Computed values

We ran r2SCAN meta-GGA on AlO₆PdSr₂ (R3̄m, #166) and found that its mean Sr Bader volume is 16.1 Å3, its mean Pd Bader volume is 10.1 Å3, its mean Al Bader volume is 3.1 Å3 and its mean O Bader volume is 12.7 Å3.
We ran r2SCAN meta-GGA on Pt13B2 (P-1) and found that its mean Pt Bader volume is 16.8 Å3 and its mean B Bader volume is 5.1 Å3.
We ran r2SCAN meta-GGA on O₁₂P₃TeTi (R3c, #161) and found that its mean Ti Bader volume is 6.8 Å3, its mean P Bader volume is 2.8 Å3, its mean Te Bader volume is 10.7 Å3 and its mean O Bader volume is 16.4 Å3.
When Mn₆NiRh₅ (Immm, #71) is calculated with r2SCAN meta-GGA, the mean Mn Bader volume is 10.5 Å3, the mean Ni Bader volume is 13.5 Å3 and the mean Rh Bader volume is 17.4 Å3.
We ran r2SCAN meta-GGA on Ta3Nb4V (P4/mmm) and found that its mean Ta Bader volume is 18.8 Å3, its mean Nb Bader volume is 17.6 Å3 and its mean V Bader volume is 14.0 Å3.
When FeMg₃₀O₃₂Zn (P4/mmm, #123) is calculated with r²SCAN+U, the mean Mg Bader volume is 4.5 Å3, the mean Zn Bader volume is 8.5 Å3, the mean Fe Bader volume is 9.0 Å3 and the mean O Bader volume is 14.0 Å3.
We ran r2SCAN meta-GGA on RuSc₃Te₂Zr₃ (P6̄2m, #189) and found that its mean Sc Bader volume is 12.1 Å3, its mean Zr Bader volume is 20.4 Å3, its mean Ru Bader volume is 30.3 Å3 and its mean Te Bader volume is 32.2 Å3.
We ran r²SCAN+rVV10 on Cs3InO3 (P21/c) and found that its mean Cs Bader volume is 33.7 Å3, its mean In Bader volume is 16.0 Å3 and its mean O Bader volume is 18.2 Å3.
We ran r2SCAN meta-GGA on F₉Li₄Zn₂ (P3̄c1, #165) and found that its mean Li Bader volume is 2.9 Å3, its mean Zn Bader volume is 8.1 Å3 and its mean F Bader volume is 13.3 Å3.
When AlSn₃Ti₂ (Amm2, #38) is calculated with r2SCAN meta-GGA, the mean Ti Bader volume is 12.6 Å3, the mean Al Bader volume is 14.7 Å3 and the mean Sn Bader volume is 26.1 Å3.
When ordered PbI₁.₇₅Br₀.₂₅ (P3m1, #156) is calculated with r²SCAN+rVV10, the mean Pb Bader volume is 26.6 Å3, the mean I Bader volume is 49.5 Å3 and the mean Br Bader volume is 39.9 Å3.
We ran r2SCAN meta-GGA on CuIn₂ (Fddd, #70) and found that its mean Cu Bader volume is 15.3 Å3 and its mean In Bader volume is 21.9 Å3.